Computed values

Task: estimate the r2SCAN+rVV10 result for the Rh(001)/Hf-terminated orthorhombic perovskite-type SrHfO3(010) interface.
Answer: interface distance d_int 1.82 Å

Task: estimate the DFT (LDA) result for tetragonal Ba-Cd-Au-Ga compound BaCdAu2Ga [I-4m2, tetragonal].
Answer: near-Fermi-level density of states (DOS, window half-width ≈ 0.2 eV) 0.531 states/eV per atom

Q: What does r2SCAN+U, by a search for non-collinear orders give for tetragonal iron iridium oxide (FeIrO4) [I41md, tetragonal]?
A: The net magnetic moment (non-collinear calculation) is 0.00 μB per formula unit.

Q: What does DFT-r2SCAN give for tetragonal manganese cobalt gold nitride (MnCo2AuN) [P4/mmm, tetragonal] (at the lattice parameters of MnCo2CuN)?
A: The calculated E_gap is 0.00 eV.

Q: What does DFT-r2SCAN give for a (101)-oriented tetragonal SrAg2GeSi surface [I4mm, tetragonal] (Ag-terminated, with Ge beneath)?
A: The electron work function is 4.66 eV.

Task: estimate the r2SCANh result for Ca4MgCdP2As2 [Cm] (+0.5% biaxial strain in the (001) plane).
Answer: calculated E_gap 2.16 eV

Task: estimate the DFT-r2SCAN result for tetragonal silver indium antimonide (Ag15In4Sb) [P4/mmm, tetragonal].
Answer: Ag 4d partial density of states at the Fermi level per eV per Ag atom 0.044, In 5s partial density of states at the Fermi level per eV per In atom 0.098, In 5p partial density of states at the Fermi level per eV per In atom 0.51, Sb 5s partial density of states at the Fermi level per eV per Sb atom 0.046 and Sb 5p partial density of states at the Fermi level per eV per Sb atom 0.59

Task: estimate the DFT-r2SCAN result for FeIrSb5Te [C2/m].
Answer: calculated density 8.34 g/cc, energy relative to competing phases 40 meV per atom and E_coh per atom 3.54 eV per atom

Q: What does DFT-r2SCAN give for monoclinic barium niobium oxide (Ba2Nb2O7) [C2/m, monoclinic]?
A: The me* is 0.58 m_0.

Q: What does r2SCAN+U give for Ba3Mn2ScO9 [P63/mmc]?
A: The μ_0M_s is 0.41 T and the spin polarization at the Fermi level is -70 %.

Task: estimate the r2SCAN+U result for monoclinic lithium molybdenum oxide (Li4Mo3O8) [C2, monoclinic].
Answer: V/N 10.8 Å³/atom

Q: What does r2SCAN+rVV10 give for C16H17NO4SZn [P21]?
A: The energy above the convex hull is 194 meV per atom, the E_coh per atom is 4.86 eV per atom and the calculated density is 1.63 g/cc.

Q: What does DFT-r2SCAN give for orthorhombic TiAt2O7 [Cmcm, orthorhombic]?
A: The energy above the convex hull is 1 meV per atom, the calculated density is 6.65 g/cc and the formation energy E_f calculated with spin–orbit coupling (SOC) is -1.110 eV per atom.

Q: What does HSE12 give for monoclinic MnCoFe6Pd2Ni2 [Pm, monoclinic] (1:1 superlattice)?
A: The near-Fermi-level density of states (DOS, window half-width ≈ 0.4 eV) is 0.229 states/eV per atom, the spin polarisation of the electronic states near the Fermi level is -22.19 % and the largest on-site spin moment is 3.809 μ_B.

Task: estimate the SevenNet-0 (machine-learned potential) result for hexagonal Co-Pd-Ni compound Co2PdNi [P-6m2, hexagonal].
Answer: elastic constant C44 41.91 GPa, Poisson's ratio (Hill) 0.377, longitudinal sound velocity vl (polycrystalline) 5.815 km/s, transverse acoustic velocity vT in polycrystalline form 2.580 km/s and elastic-constant Debye temperature TD 374.6 K

Task: estimate the r2SCAN+U result for tetragonal scandium tin molybdenum oxide (ScSnMoO6) [P42nm, tetragonal] (calculated at 600 K).
Answer: cubic anharmonic force as a percentage of the harmonic force at classical thermal displacements 20, percent 4-phonon contribution to τ⁻¹ of heat-carrying phonons 8 and tunnelling contribution as a percentage of thermal conductivity 13